First-principles data

| formula | symmetry | method | remark | energy of mixing from RbHgBiBr6 and RbHgBiCl6 in the P312 structure [meV/atom] |
|---|---|---|---|---|
| RbHgBiBr3Cl3 | P1 | HSE06 | doubtful: it includes the strain energy of another functional's geometry | -5.779 |